Simulation summary

Compound & Space group & Theory & Cell volume V [Å³] & Number of atoms in the cell \\
\hline
tetragonal Cs2RhCl6 & I4/mmm & r²SCAN+rVV10 & 1027 & 36 \\